Formula	Symmetry	Theory	Result
Rb3NaCe2Te6	C2/m	HSE06	calculated minimum vertical gap between the valence and conduction bands 1.45 eV; calculated SOC-corrected band gap 1.14 eV; calculated minimum direct band gap with spin-orbit coupling 1.14 eV
InGaS2	R3m, No. 160	HSE06	calculated minimum vertical gap between the valence and conduction bands 1.94 eV; calculated SOC-corrected band gap 1.94 eV
Rb2Zn3(P2O7)2	P21, No. 4	HSE06	calculated minimum vertical gap between the valence and conduction bands 6.24 eV; calculated SOC-corrected band gap 6.21 eV
C10H13Cl3N4Ni	Cc	HSE06	calculated minimum vertical gap between the valence and conduction bands 3.10 eV